DFT results

With DFT-LDA, we obtain for stannite Cu<sub>2</sub>ZnSiTe<sub>4</sub> a conventional cell volume (16 atoms) of 411.3 Å³. With DFT-LDA, we obtain for rock salt lithium chloride (space group Fm-3m) a conventional cell volume of 123.9 Å³ and a number of atoms in the cell of 8. Calculations on Ca<sub>8</sub>N (space group Fm-3m) with r²SCAN yield a conventional cell volume of 1285 Å³ and a number of atoms in the cell of 36. With MACE-MPA-0 (machine-learned potential), we obtain for Be2Pb2PAs3 (space group C2) a conventional cell volume of 366.0 Å³ and a number of atoms in the cell of 16. Calculations on Ca<sub>2</sub>ScFe<sub>3</sub>O<sub>8</sub> (space group P4/mmm) with PBE+U yield a conventional cell volume (Z = 1) of 168.8 Å³ and a volume per atom of 12.06 Å³. With GGA-PBEsol, we obtain for V<sub>2</sub>Pt<sub>3</sub> (space group Immm) a conventional cell volume of 140.5 Å³, a number of formula units Z of 2 and a volume per atom of 14.05 Å³. With r²SCAN, we obtain for TcRh<sub>2</sub>H<sub>2</sub> (space group I4/mmm) a conventional cell volume of 92.20 Å³ and a number of atoms in the cell of 10. Calculations on C54 TiSi2 (space group Fddd) with DFT-LDA yield a conventional cell volume (24 atoms) of 325.3 Å³. With WC, we obtain for BaSnS2 (space group Pm) a conventional cell volume (4 atoms) of 108.6 Å³. Calculations on NiAlGe (space group F-43m) with MACE-MPA-0 (machine-learned potential) yield a conventional cell volume (Z = 4) of 181.7 Å³. Calculations on aluminum niobate (space group F-43m) with B1WC yield a conventional cell volume of 559.2 Å³ and a number of atoms in the cell of 24. Calculations on simple cubic bismuth (space group Pm-3m) with GGA-PBE yield a conventional cell volume of 35.64 Å³ and a number of atoms in the cell of 1. With EAM (force field), we obtain for NiCu<sub>2</sub>Al (space group F-43m) a conventional cell volume of 208.0 Å³, a number of formula units Z of 4 and a volume per atom of 13.00 Å³. With r2SCAN+U, we obtain for MgAl2GeO6 (space group R3) a conventional cell volume (hexagonal axes, 30 atoms) of 270.3 Å³ and a volume per atom of 9.010 Å³. Calculations on NaLaZr2O6 (space group Imm2) with MACE-MPA-0 (machine-learned potential) yield a conventional cell volume of 278.4 Å³ and a number of formula units Z of 2. Calculations on WIr3Co2 (space group C2/m) with MACE-MPA-0 (machine-learned potential) yield a conventional cell volume (Z = 2) of 164.0 Å³.